Simulation summary

Sr₅Rh₁₄B₁₀ (Fmmm, no. 69)
functional: DFT (r2SCAN)
elastic tensor component C11: 332 GPa
elastic tensor component C12: 111 GPa
elastic tensor component C13: 102 GPa
elastic tensor component C22: 298 GPa
elastic tensor component C23: 115 GPa
elastic tensor component C33: 365 GPa

Hf₆Rh₅Zn (Immm, no. 71)
functional: DFT (r2SCAN)
absorptive part of the interband relative permittivity at 3 eV: 9.6
absorptive part of the interband relative permittivity at 5 eV: 12

YBi(PO₄)₂ (I-4m2, no. 119), mobile holes (h⁺)
functional: r²SCAN + SOC
peak τ-scaled power factor σS²/τ at 300 K: 16 ×10¹⁰ W/(m K² s)
peak τ-scaled power factor σS²/τ at 600 K: 32 ×10¹⁰ W/(m K² s)
peak τ-scaled power factor σS²/τ at 900 K: 43 ×10¹⁰ W/(m K² s)

C13H16N2O2 (Cc)
functional: r²SCAN+rVV10
occupation n_2p per C atom: 2.8
occupied C 2p band center relative to the valence band maximum: -4.73 eV
occupation n_1s per H atom: 0.7
occupied H 1s band center relative to the valence band maximum: -5.35 eV
occupation n_2p per O atom: 4.7
occupied O 2p band center relative to the valence band maximum: -3.90 eV

cinnabar-type CdTe, +4.5% shear strain between [11-20] and [1-100]
functional: SevenNet-0+D3(BJ) (machine-learned potential)
strain energy: 2.352 meV atom⁻¹
shearing stress: 0.527 GPa

Sm₃NiSi₂ (Pnma, no. 62)
functional: DFT (r2SCAN)
bulk modulus B: 75 GPa

Bi₃Se₄(0001)/YSi(010)
functional: r²SCAN+rVV10
work of separation per unit area: 1.85 J/m^2
shortest nearest-neighbour distance across the interface: 2.88 Å
Φ(film) − Φ(substrate): 2.25 eV

orthorhombic langbeinite-type Tl₂Cd₂(SO₄)₃
functional: DFT (r2SCAN)
energy above the hull (EAH): 0.0 meV atom⁻¹
cohesion energy: 4.08 eV per atom
theoretical density: 5.47 g/cm^3
formation energy with SOC: -1.465 eV per atom